Calculated properties

According to LDA, Sc2TcAu (Fm-3m, no. 225) has a unit cell volume (16 atoms) of 267.5 Å³ and a volume per atom of 16.72 Å³.
According to EAM (force field), ZrPtNi4 (F-43m, no. 216) has a cell volume V of 304.4 Å³, a number of atoms in the cell of 24 and a volume per atom of 12.68 Å³.
At the r2SCAN+D3(BJ)-ATM level, Li2BeSiTe4 (I-4, no. 82) shows a unit-cell volume (16 atoms) of 432.1 Å³.
At the PBE level, LiPt2 (P63/mmc, no. 194) shows a conventional cell volume of 87.90 Å³ and a number of atoms in the cell of 6.
According to PBE, NdNiO3 (Pm-3m, no. 221) has a cell volume of 54.57 Å³, a number of atoms in the cell of 5 and a volume per atom of 10.91 Å³.
At the r²SCAN level, BaCaSc4O8 (F-43m, no. 216) shows a volume of the conventional unit cell of 801.4 Å³ and a number of formula units Z of 4.
At the r²SCAN level, ZnInGaSe3Te (P1) shows a unit cell volume of 194.3 Å³ and a number of atoms in the cell of 7.
At the r²SCAN level, LaMnNi4 (Cccm, no. 66) shows a unit-cell volume (24 atoms) of 354.7 Å³.
At the r²SCAN level, Sr6Mn5Re6O32 (R-3, no. 148) shows a volume of the conventional unit cell (hexagonal axes, 147 atoms) of 2039 Å³.
At the PBEsol level, tetragonal diplatinum silicide shows a volume of the conventional unit cell (6 atoms) of 92.23 Å³.
At the PET-MAD-S 1.6 (machine-learned potential) level, titanium dioxide-II shows a unit cell volume (12 atoms) of 122.7 Å³.
According to r²SCAN, Zn2PN3 (Cmc21, no. 36) has a unit cell volume of 250.6 Å³, a number of formula units Z of 4 and a volume per atom of 10.44 Å³.
At the r2SCAN+U level, ErZrRu2 (Fm-3m, no. 225) shows a volume of the conventional unit cell (Z = 4) of 288.5 Å³.
At the PBEsol level, Hf3TiP4 (P2/c, no. 13) shows a conventional cell volume of 269.4 Å³ and a number of formula units Z of 2.
According to PBEsol, gamma-lithium aluminum oxide has a unit cell volume (16 atoms) of 167.3 Å³.
According to r²SCAN, NbAsS2 (R-3m, no. 166) has a volume of the unit cell (hexagonal axes, 24 atoms) of 526.1 Å³.
According to PBE, InGa3P3As (Amm2, no. 38) has a conventional cell volume of 366.8 Å³ and a number of formula units Z of 2.
According to r²SCAN, CaMgP2O7 (calcium magnesium pyrophosphate) (C2, no. 5) has a cell volume V of 255.0 Å³ and a number of atoms in the cell of 22.
According to HSE06, VSi (P213, no. 198) has a unit-cell volume of 103.0 Å³, a number of atoms in the cell of 8 and a volume per atom of 12.88 Å³.
At the HSE06 level, In3AuSb4 (I-42m) shows a cell volume (16 atoms) of 537.1 Å³.
At the vdW-DF3-opt1 level, VOF3 (vanadium(V) oxyfluoride) (Aem2, no. 39) shows a unit cell volume (20 atoms) of 245.1 Å³.
At the r²SCAN level, Co3PtPdNi7 (Fmmm, no. 69) shows a unit cell volume of 1107 Å³, a number of atoms in the cell of 96 and a volume per atom of 11.53 Å³.
At the r2SCAN+rVV10 level, Os2As3Se (C2/m, no. 12) shows a unit cell volume (24 atoms) of 418.1 Å³.
According to LDA, WSSe (P-3m1) has a unit cell volume (6 atoms) of 109.4 Å³ and a volume per atom of 18.24 Å³.
According to PBEsol, HfZrNb2Ge2 (I4mm, no. 107) has a unit-cell volume of 215.5 Å³, a number of formula units Z of 2 and a volume per atom of 17.96 Å³.
According to MACE-MPA-0 (machine-learned potential), BaAg2ZrTe4 (Cmm2) has a volume of the conventional unit cell (16 atoms) of 575.4 Å³.
According to vdW-DF-cx, NiAl3 (nickel trialuminide) (Cmcm, no. 63) has a unit cell volume of 235.5 Å³ and a number of atoms in the cell of 16.
According to rev-vdW-DF2, CuS (copper monosulfide) (F-43m, no. 216) has a unit cell volume of 139.4 Å³ and a number of atoms in the cell of 8.
At the MACE-MPA-0 (machine-learned potential) level, MgZn3S2Se2 (P3m1, no. 156) shows a conventional cell volume of 182.5 Å³ and a number of formula units Z of 1.
At the r²SCAN level, LiPuAg2Sb2 (P-3m1, no. 164) shows a cell volume (Z = 1) of 136.7 Å³ and a volume per atom of 22.79 Å³.
At the PBEsol level, tetragonal PbVO3 shows a volume of the unit cell (5 atoms) of 66.70 Å³.
According to PBEsol, TiGeSi2O8 (P3m1, no. 156) has a unit cell volume (Z = 1) of 235.6 Å³ and a volume per atom of 19.63 Å³.